First-principles data

PBEsol+DMFT run on Sc3Co2Zn in P4/mmm (remark: not the ground state) finished: electronic specific heat coefficient Cel/T = 13.008 mJ/(mol K²)
PBEsol+DMFT run on RuW3CN3 in Amm2 finished: electronic specific heat coefficient Cel/T = 8.008 mJ/(mol K²)
PBEsol+DMFT run on Mg3Y3RhAgZn in P-6 finished: electronic specific heat coefficient Cel/T = 18.117 mJ/(mol K²)
PBEsol+DMFT run on Sc3Ru2Al in P4/mmm finished: electronic specific heat coefficient Cel/T = 7.944 mJ/(mol K²)
PBEsol+DMFT run on MgLa2Co2 in Cmmm finished: electronic specific heat coefficient Cel/T = 20.255 mJ/(mol K²)
PBEsol+DMFT run on ScFeGa5 in P4/mmm finished: electronic specific heat coefficient Cel/T = 9.163 mJ/(mol K²)
PBEsol+DMFT run on HfVNb2N2 in Amm2 finished: electronic specific heat coefficient Cel/T = 13.212 mJ/(mol K²)
PBEsol+DMFT run on Zr6Ru5Pd in Immm, (001) slab, 6.9-Å-thick slab finished: electronic specific heat coefficient Cel/T = 27.54 mJ/(mol K²)
PBEsol+DMFT run on Cr3Si-type Mo3Pt finished: electronic specific heat coefficient Cel/T = 10.684 mJ/(mol K²)
PBEsol+DMFT run on TiAgIn, (11-20) film, slab thickness of about 9 Å finished: electronic specific heat coefficient Cel/T = 8.916 mJ/(mol K²)
PBEsol+DMFT run on Co8Li3ZnGe4 in I4/mmm finished: electronic specific heat coefficient Cel/T = 21.18 mJ/(mol K²)
PBEsol+DMFT run on CrV3P4 in Pm finished: electronic specific heat coefficient Cel/T = 13.920 mJ/(mol K²)
PBEsol+DMFT run on V5MoFe4 in P4/mmm finished: electronic specific heat coefficient Cel/T = 93.23 mJ/(mol K²)
PBEsol+DMFT run on SrMnP in P4/nmm, at 4.5 GPa finished: electronic specific heat coefficient Cel/T = 28.290 mJ/(mol K²)
PBEsol+DMFT run on MnAl2Ge in Cmcm, +3% isotropic strain within the (010) plane finished: electronic specific heat coefficient Cel/T = 5.892 mJ/(mol K²)
PBEsol+DMFT run on Ta2NbSiC4 in P3m1 finished: electronic specific heat coefficient Cel/T = 5.976 mJ/(mol K²)
PBEsol+DMFT run on HfCoZn in Cmcm, -0.75% uniaxial strain along [100] finished: electronic specific heat coefficient Cel/T = 4.185 mJ/(mol K²)
PBEsol+DMFT run on ScCu3O6 in Cmmm, -1% uniaxial strain parallel to [010] finished: electronic specific heat coefficient Cel/T = 26.59 mJ/(mol K²)
PBEsol+DMFT run on Ta5Fe in P4/mmm, (101) surface, 12.1 Å film finished: electronic specific heat coefficient Cel/T = 17.574 mJ/(mol K²)
PBEsol+DMFT run on Ti2V2CN3 in Cmmm finished: electronic specific heat coefficient Cel/T = 15.520 mJ/(mol K²)
PBEsol+DMFT run on Y2CoAl4Ge2 in I4/mmm, (001) slab, 9.7-Å-thick slab finished: electronic specific heat coefficient Cel/T = 19.773 mJ/(mol K²)
PBEsol+DMFT run on NbNi2 in I4/mmm finished: electronic specific heat coefficient Cel/T = 4.608 mJ/(mol K²)
PBEsol+DMFT run on L12 NbRu3 in Pm-3m, +2.4% uniaxial strain along [110] finished: electronic specific heat coefficient Cel/T = 12.896 mJ/(mol K²)
PBEsol+DMFT run on Ni8Sb in I4/mmm, (100) surface, 11.3 Å film finished: electronic specific heat coefficient Cel/T = 83.115 mJ/(mol K²)
PBEsol+DMFT run on NaFeTiS4 in Cm, at 2.5 GPa finished: electronic specific heat coefficient Cel/T = 45.276 mJ/(mol K²)
PBEsol+DMFT run on Ca4Co3Ir3Pb2 in R-3m finished: electronic specific heat coefficient Cel/T = 179.0 mJ/(mol K²)
PBEsol+DMFT run on GdCoPb5 in P4/mmm, -1% isotropic strain within the (001) plane finished: electronic specific heat coefficient Cel/T = 17.521 mJ/(mol K²)
PBEsol+DMFT run on Pd3WSe5 in R3 finished: electronic specific heat coefficient Cel/T = 7.200 mJ/(mol K²)
PBEsol+DMFT run on MoWO3 in R3c finished: electronic specific heat coefficient Cel/T = 0.810 mJ/(mol K²)
PBEsol+DMFT run on Nb5Mo in Cmmm finished: electronic specific heat coefficient Cel/T = 17.604 mJ/(mol K²)
PBEsol+DMFT run on CuBiO3 in Pnma finished: electronic specific heat coefficient Cel/T = 6.640 mJ/(mol K²)
PBEsol+DMFT run on cubic perovskite BaNbO3 in Pm-3m finished: electronic specific heat coefficient Cel/T = 4.420 mJ/(mol K²)